Formula; Symmetry; System; Functional; Wave-like tunneling fraction of κ_L at room temperature from the Boltzmann transport equation with a machine learning potential [%]; Proportion of heat-carrying phonon scattering due to 4-phonon interactions at room temperature (Peierls-Boltzmann equation, machine-learning force field) [%]; Phonon mean free path at 50% cumulative lattice thermal conductivity at room temperature (BTE, machine-learning potential) [nm]; a-axis lattice thermal conductivity at room temperature (BTE, machine-learned potential) [W/(m·K)]; b-axis lattice thermal conductivity at room temperature (machine-learned interatomic potential, phonon BTE) [W/(m·K)]; Lattice thermal conductivity κ_L in the c direction at room temperature from the phonon BTE with a machine learning interatomic potential [W/(m·K)]
triclinic Sn8Ge; P1; temperature: 300; Boltzmann equation in PET-MAD, on a structure that the potential relaxed and DFT didn't; 1.41; 11.4; 272.4; 6.94; 6.87; 6.66
Zr4O5N2; Cc; temperature: 300; Boltzmann equation in PET-MAD, on a structure that the potential relaxed and DFT didn't; 14.71; 2.4; 73.8; 6.68; 6.93; 8.02
Ba11SnSiAs8; Iba2; temperature: 300; Boltzmann equation in PET-MAD, on a structure that the potential relaxed and DFT didn't; 59.72; 12.5; 11.0; 0.35; 0.31; 0.33
MgV2O6; C2/m; temperature: 300; Boltzmann equation in PET-MAD, on a structure that the potential relaxed and DFT didn't; 12.33; 9.8; 5.1; 4.05; 6.21; 3.98
ZnBeSe2; R3m; temperature: 300; Boltzmann equation in PET-MAD, on a structure that the potential relaxed and DFT didn't; 0.29; 9.7; 117.8; 26.33; 26.33; 20.47
trigonal Bi4Ni4Sc5NaTe2; P3m1; temperature: 300; Boltzmann equation in PET-MAD, on a structure that the potential relaxed and DFT didn't; 3.63; 7.4; 29.8; 4.23; 4.23; 1.08
monoclinic MoUO6; P2_1/c; temperature: 300; Boltzmann equation in PET-OMat, on a structure that the potential relaxed and DFT didn't; 40.74; 28.4; 3.3; 1.12; 0.57; 0.97
rhombohedral Sn3NaSbTe5; R3m; temperature: 300; Boltzmann equation in PET-MAD, on a structure that the potential relaxed and DFT didn't; 33.20; 12.3; 8.0; 0.93; 0.93; 0.51
triclinic In6CuTlSe10; P1; temperature: 300; Boltzmann equation in PET-MAD, on a structure that the potential relaxed and DFT didn't; 12.93; 14.9; 54.6; 0.82; 0.64; 0.74
tetragonal GeTe2; I4_1/acd; temperature: 300; Boltzmann equation in PET-MAD, on a structure that the potential relaxed and DFT didn't; 35.24; 12.4; 7.3; 0.28; 0.28; 0.37